- Pt3Mn in P6_3/mmc, hexagonal: r²SCAN reflectance trough wavelength 420 nm, minimum reflectance of the dip 53 %
- Mn2BaSb2 in I4/mmm, tetragonal: HSE06 high-frequency dielectric constant 11.5, refractive index (RI) 3.40, birefringence Δn 0.110, reflectivity below the band gap 0.297, electronic dipole polarizability 25.6 Å³ per formula unit
- In3Cu2NiZr2Sc in Amm2, orthorhombic: r²SCAN N_3d(E_F) of Sc in states/(eV·Sc atom) 0.61, N_4d(E_F) of Zr in states/(eV·Zr atom) 1.09, N_3d(E_F) of Ni in states/(eV·Ni atom) 0.27, N_3d(E_F) of Cu in states/(eV·Cu atom) 0.16, N_5s(E_F) of In in states/(eV·In atom) 0.010, N_5p(E_F) of In in states/(eV·In atom) 0.16
- La3SbO7 in Cmcm, orthorhombic, T = 300 K: r²SCAN phonon frequency below which 50% of the heat is carried for a grain size of 100 nm 88 cm^-1, phonon frequency below which 90% of the heat is carried for a grain size of 100 nm 363 cm^-1
- ε-FeSi-type NiSi, indium at the silicon position (In_Si), 1 of 16 replaced: PBEsol substitutional energy 1.0 eV
- Al2Ga3Ag in C2/m, monoclinic: r²SCAN Drude plasma frequency 7.16 eV, v_F,rms 10.0 ×10⁵ m/s, product of electrical resistivity ρ and carrier mean free path λ 10.3 ×10⁻¹⁶ Ω m², minimum plasma frequency 6.48 eV, max. plasma freq. 7.96 eV, figure of merit ρλ along the optimal transport axis 8.85 ×10⁻¹⁶ Ω m²
- Bi2Ag6Ba in P4/mmm, tetragonal: r2SCAN+rVV10 Drude plasma frequency 4.52 eV, v_F,rms 7.45 ×10⁵ m/s, product of electrical resistivity ρ and carrier mean free path λ 20.3 ×10⁻¹⁶ Ω m², minimum plasma frequency 4.42 eV, max. plasma freq. 4.70 eV, figure of merit ρλ along the optimal transport axis 17.3 ×10⁻¹⁶ Ω m²
- CoTl5Cl8 in I-4m2, tetragonal: r2SCAN+U+rVV10 abs(m_spin) on Co (SOC) 2.82 μ_B
- PuYK2O6 in Fm-3m, cubic: r2SCAN+U mean Bader charge on potassium atoms 0.86 e, mean Bader charge on yttrium atoms 2.25 e, mean Bader charge on plutonium atoms 2.78 e, mean Bader charge on oxygen atoms -1.12 e
- Al4V4Nb3Ta in Pmm2, orthorhombic, biaxial ε_∥ = -0.5%, (001) plane: HSE06 theoretical band gap 0.0 eV
- Rh5SnAs in P4/mmm: r²SCAN reflectance (λ = 450 nm) 61 %, reflectance (λ = 550 nm) 63 %, reflectance (λ = 633 nm) 59 %, reflectance (λ = 650 nm) 59 %
- CH8N10 in P-1, triclinic: r2SCAN+rVV10 theoretical min. direct gap 4.91 eV
- Nb2Ni3Cu in P63/mmc: r²SCAN ρλ product along the least favorable axis 15.6 ×10⁻¹⁶ Ω m², spin polarization of the current -9 %
- Zn5TeSe4 in I-4m2: the RPA on a reaction (on r2SCAN's orbitals) energy cost of releasing solid selenium (RPA) 1.77 eV per Se atom
- wurtzite GaN, tungsten at an interstitial site (W_i): HSE06 (remark: further charges may be stable) E(4+/5+) - E_VBM 0.28 eV, E_CBM - E(4+/5+) 2.91 eV, E(3+/4+) - E_VBM 1.37 eV, E_CBM - E(3+/4+) 1.83 eV, E(2+/3+) - E_VBM 1.50 eV, E_CBM - E(2+/3+) 1.70 eV
- KPaTeO6 in P-31c: r²SCAN conduction-band effective mass parallel to the ab plane 43 m_0, effective electron mass in the c direction 26 m_0